Simulation summary

r²SCAN+rVV10 gives glassy ZrO₂–HfO₂ (94 mol% ZrO₂, 6 mol% HfO₂) (remark: a learned potential made the glass) a harmonic heat capacity at 100 K of 0.168 J/g·K, a harmonic heat capacity at 150 K of 0.267 J/g·K, a harmonic heat capacity at 200 K of 0.345 J/g·K, a harmonic heat capacity at 250 K of 0.401 J/g·K, a harmonic heat capacity at 300 K of 0.442 J/g·K and a harmonic heat capacity at 400 K of 0.493 J/g·K. r²SCAN+rVV10 predicts that H2SeO3 in P212121 has a hole eff. mass (c direction) of 2.1 m0, a hole effective mass along the b axis of 2.7 m0 and an effective hole mass parallel to a of 7.2 m0. HSE06 gives the Al_Sn defect in S3 Sn1 Sr1 in Pnma, no. 62 an ε(+1/-1) − Ev of 0.41 eV and an Ec − ε(+1/-1) of 1.20 eV. HSE06 predicts that Bi16 Ge16 Pd1 Te47 in P1, no. 1 has a theoretical band gap of 0.83 eV. r2SCAN gives Hf2 Te1 in P6₃/mmc, no. 194 a shear modulus G of 66 GPa and an elastic modulus (E) of 165 GPa. r2SCAN predicts that C1 Hf1 In1 Zr1 in R3m, no. 160 has a plasma frequency of 3.81 eV, a root-mean-square Fermi velocity of 6.76 ×10⁵ m/s, a product of electrical resistivity ρ and carrier mean free path λ of 23.3 ×10⁻¹⁶ Ω m², a smallest principal plasma frequency of 1.40 eV, a max. plasma freq. of 4.56 eV and a resistivity–mean free path product along the best axis of 16.3 ×10⁻¹⁶ Ω m². r2SCAN gives B6 C3 Th2 Zr1 in P6/mmm, no. 191 a wavelength at the reflectance minimum of 460 nm and a reflectivity at the dip wavelength of 35 %. r²SCAN+rVV10 gives KUTaS6 in P312 a formation enthalpy of -1.26 eV atom⁻¹. HSE06 gives Ag3 Cl8 Hg1 Na3 in R-3m, no. 166 a theoretical band gap of 3.42 eV. r2SCAN predicts that the Se 3d core level of Li8 N2 Se1 in I4₁md, no. 109 (reference: 2H-NbSe2, in space group 194) has a core-electron binding energy (CEBE) measured from the VB top of 53.85 eV, a core-level shift (CLS) of 0.75 eV, an initial-state contribution to the core-level shift of -0.23 eV and a BE shift due to core-hole screening of 0.98 eV. r2SCAN gives C1 Ni6 Zn2 in Fm-3m, no. 225 a bulk modulus K of 207 GPa. HSE06 gives X2-lutetium monosilicate in C2/c, no. 15 an electronic dielectric constant of 3.20, a RI of 1.79, an optical birefringence of 0.020, a sub-gap reflectivity R of 0.080 and an electronic polarizability volume of 10.4 Å³ per formula unit. As measured, Lu2SiO5 (C2/c) has a refractive index of 1.82 (298 K, Ce-activated). r²SCAN+rVV10 gives Bi2 Ge1 Te4 in R-3m, no. 166 a shear modulus G of 22 GPa and an elastic modulus (E) of 54 GPa. rev-vdW-DF2 gives Mo1 S4 Se2 Sn2 in C2/m, no. 12 a DOS within ~0.2 eV of EF of 0.460 states/eV per atom, a near-EF spin polarization of 34.32 % and a max. atomic spin moment ms of 0.645 μ_B. r²SCAN+rVV10 gives Bi2 Ca2 Cs1 Rb1 in P4mm, no. 99 an electron mass m* in the basal (ab) plane of 0.18 m0 and a c-axis electron effective mass of 0.23 m0. r2SCAN gives P2 Sc3 Se1 in P6₃/mmc, no. 194 a volume of 19.4 Å³/atom. PET-MAD-S 1.6 (machine-learned potential) predicts that As1 Mg1 N4 P1 in Cc, no. 9 has a lowest optical phonon frequency at Γ (imaginary shown as negative) of 151.4 cm^-1. r2SCAN predicts that Au1 Cu1 In1 Pt1 in I-4m2, no. 119 has a formation enthalpy of -0.26 eV atom⁻¹. r2SCAN predicts that LaRhPdGe2 in P4/nmm has a real part of the relative permittivity at 633 nm of -1.8 and an imaginary dielectric function ε2(633 nm) of 16. rVV10 gives Ge4 S1 Se7 in P3m1, no. 156 a formation enthalpy of -0.10 eV atom⁻¹. r2SCAN gives tetragonal cesium hydrogen fluoride a Cs c-axis RMS displacement at 298 K of 0.152 Å, an rms displacement of Cs perpendicular to c at 298 K of 0.181 Å, a H c-axis RMS displacement at 298 K of 0.193 Å, an rms displacement of H perpendicular to c at 298 K of 0.197 Å, a F c-axis RMS displacement at 298 K of 0.224 Å and an rms displacement of F perpendicular to c at 298 K of 0.188 Å. r²SCAN+rVV10 gives IrTeSe4 in C2/m a density of states at the Fermi level with spin-orbit coupling of 0.37 per eV per atom. r2SCAN predicts that Au2 Cu1 Sr2 in C2/m, no. 12 has a bandwidth of hyperbolic dispersion of 0.00 eV and a mean interband ε″ (800–2500 nm) of 29. r²SCAN+rVV10 gives NiPtBi in P-3m1 a magnetic moment on the nickel atom of 0.42 μ_B. r²SCAN+rVV10 predicts that a (1 1 1) slab of Cu5 Ga1 Te4 in I-42m, no. 121 (remark: perhaps lowered by a distortion) has a surface formation energy of 0.26 J/m^2. r2SCAN predicts that Ca3 Ga3 Ni2 in Cmcm, no. 63 has a plasma frequency of 3.35 eV, a root-mean-square Fermi velocity of 4.38 ×10⁵ m/s, a product of electrical resistivity ρ and carrier mean free path λ of 20.2 ×10⁻¹⁶ Ω m², a smallest principal plasma frequency of 1.54 eV, a max. plasma freq. of 4.91 eV and a resistivity–mean free path product along the best axis of 9.52 ×10⁻¹⁶ Ω m². r2SCAN gives F7 Fr3 Hg2 in I4/mmm, no. 139 a ΔE_hull of 0.0 meV atom⁻¹, a volumetric mass density of 7.68 g cm⁻³ and a ΔEf with SOC of -2.275 eV atom⁻¹. r2SCAN predicts that HP3-silicon(IV) sulfide has an epitaxial strain on silicon (001) at the optimal symmetry-conserving lattice match of 2.0 %, a MCIA on the silicon (001) substrate for mismatch up to 2% of 30 Å², an ε_misfit for the best simple lattice match to Si(001) without symmetry breaking of 2.0 % and an epitaxial strain on Si(001) (best simple match) of 2.0 %. r2SCAN predicts that Ge1 Hf2 Ni6 in P-3m1, no. 164 has a Vzz at the Hf nucleus of -0.36 ×10²¹ V/m², a ηQ(Hf) of 0.00, a Hf NQCC (absolute value) of 29.0 MHz, a frequency of the uppermost Hf NQR line of 6.21 MHz, a Vzz at the Ni nucleus of -2.66 ×10²¹ V/m² and a ηQ(Ni) of 0.37. PET-OMat-S (machine-learned potential) gives Na1 P1 Sr1 in R-3m, no. 166 a polycrystalline shear modulus in the Voigt-Reuss-Hill approximation of 18.68 GPa, a Young's modulus E in the Hill approximation of 46.69 GPa, a single-crystal elastic constant C11 of 59.06 GPa, a single-crystal elastic constant C12 of 16.85 GPa, a single-crystal elastic constant C13 of 18.39 GPa and a single-crystal elastic constant C33 of 54.17 GPa. r2SCAN predicts that Ga3 Ru4 Sc2 in C2/m, no. 12 has a volume-specific absorption cross-section σ_abs/V of a small sphere in H₂O (400–700 nm) of 12 μm²/μm³ and a volume-specific absorption cross-section σ_abs/V of a small sphere in H₂O (700–1350 nm) of 4.2 μm²/μm³. r2SCAN gives L12 TaIr₃ in Pm-3m, no. 221 a real part of the relative permittivity at 633 nm of 27 and an imaginary dielectric function ε2(633 nm) of 24.